DFT results

| Formula | Symmetry | Method | Result |
|---|---|---|---|
| platinum (Pt) | Fm-3m, no. 225 | GGA-PBE | conventional cell volume (4 atoms) 62.31 Å³ |
| ordered AlP0.75As0.25 | Amm2, no. 38 | GFN1-xTB (tight binding) | unit cell volume 342.7 Å³; number of atoms in the cell 16; volume per atom 21.42 Å³ |
| WTi6MnO16 | Pmmm, no. 47 | r²SCAN+U | cell volume V 256.6 Å³; number of atoms in the cell 24; volume per atom 10.69 Å³ |
| Cu3PbLi4F12 | Im-3, no. 204 | r²SCAN+U | cell volume V 412.8 Å³; number of formula units Z 2 |
| ReLaCs2N4 | I-4, no. 82 | HSE06 hybrid DFT | unit cell volume (Z = 2) 375.0 Å³ |
| CoKRbF4 | P-1, no. 2 | PBE+U | unit-cell volume 473.5 Å³; number of atoms in the cell 28 |
| anti-Ruddlesden-Popper Ca4Sb2O | - | SCAN | cell volume 356.7 Å³; number of formula units Z 2 |
| PdO | Fm-3m | r2SCAN meta-GGA | unit cell volume 91.68 Å³; number of formula units Z 4 |